We ran r²SCAN+rVV10 on tetragonal Ba<sub>2</sub>ZrO<sub>4</sub>(001) on cubic CdS(100) and found that its work of separation is 0.92 J/m², its shortest distance across is 2.18 Å and its interface dipole is -2.01 eV.
We ran r²SCAN+rVV10 on orthorhombic Si<sub>2</sub>N<sub>2</sub>O(110) on rhombohedral Al<sub>2</sub>O<sub>3</sub>(01-12) and found that its work of separation is 3.25 J/m², its shortest distance across is 1.68 Å and its interface dipole is 0.815 eV.